First-principles data

## manganous ferrite (space group R3m, rhombohedral)
r2SCAN+U+rVV10 results
max. atomic moment: 4.08 μB
Js: 0.00 T
energy advantage of parallel spin alignment over the best alternative arrangement: -227 meV per magnetic atom
experiment: MnFe2O4 (spinel, Fd-3m): ordered moment = 4.6 μB (for Mn, 4.2 K, tetrahedral A site, neutron diffraction), saturation magnetisation = 0.503 T (298 K)

## NiTi (space group P-3, trigonal), +1.12% [0001]/[1-100] shear strain
PET-OMAD-S (machine-learned potential) results
strain energy: 0.167 meV/atom
τ: 0.353 GPa

## Au2CSe (space group Pc, monoclinic)
r2SCAN+rVV10 results
ΔHf: 0.0 eV/atom

## La6Cu2SiGeSe14 (space group P3, trigonal), -1.2% uniaxial strain parallel to [1-100]
PBEsol results
volume per atom: 25 Å^3/atom

## Y2SnSe4 (space group C2/m)
LDA results
volume per atom: 28 Å^3/atom

## C15 TaV2 (space group Fd-3m)
r2SCAN+D4 results
stiffness matrix element C33: 271 GPa
stiffness matrix element C44: 26.3 GPa
stiffness matrix element C66: 26.3 GPa

## SrAs (space group P-62m)
r2SCAN+rVV10 and r2SCAN results
maximum longitudinal piezoelectric stress coefficient: 0.06 C/m2
piezoelectric coefficient d33 maximized over crystal orientation: 1.3 pC/N
maximum shear piezoelectric charge constant: 2.7 pC/N
magnitude of the piezoelectric charge constant under hydrostatic pressure: 0.0 pC/N
highest longitudinal piezoelectric coefficient g: 16.0 mV m/N
highest thickness coupling coefficient k_t²: 0.1 %

## Mn5FeCo6 (space group Cmmm, orthorhombic)
r2SCAN results
net magnetization: 2.1 Bohr magnetons per atom